1. Zn2HgSnTe2Se2 (P1, triclinic): HSE06 hybrid DFT unit-cell volume 236.9 Å³, number of formula units Z 1, volume per atom 29.61 Å³
2. Al2Pd4Ba3 (C2/m, monoclinic): r2SCAN meta-GGA unit cell volume (Z = 2) 465.8 Å³, volume per atom 25.88 Å³
3. Ni4Ti (I4/m, tetragonal): EAM (force field) unit cell volume 119.1 Å³, number of atoms in the cell 10, volume per atom 11.91 Å³
4. CdZnCo4Zr2Hf2 (C2, monoclinic): DFT (PBEsol) unit cell volume 313.8 Å³, number of atoms in the cell 20
5. Cd5S3Se2 (I-4m2, tetragonal): Stillinger-Weber (force field) cell volume 519.0 Å³, number of atoms in the cell 20
6. Ta2Nb3N5 (C2): PET-OMat-S (machine-learned potential) unit-cell volume 221.0 Å³, number of formula units Z 2
7. Os2B3 (P63/mmc, hexagonal): DFT (PBEsol) cell volume 95.14 Å³, number of atoms in the cell 10
8. Cr2AgK3O8 (P-3m1, trigonal): DFT (PBE) unit cell volume 234.4 Å³, number of atoms in the cell 14
9. FeBa2O3 (Pnma, orthorhombic): r²SCAN+U cell volume V 419.0 Å³, number of formula units Z 4
10. PdHfSb (P-62m, hexagonal): DFT (PBEsol) unit cell volume (9 atoms) 171.0 Å³, volume per atom 19.00 Å³
11. TaSiC2 (Pmn21, orthorhombic): MACE-MPA-0 (machine-learned potential) unit cell volume 97.51 Å³, number of atoms in the cell 8, volume per atom 12.19 Å³
12. FeCo6Pd (Pmm2): EAM (force field) unit-cell volume (8 atoms) 93.65 Å³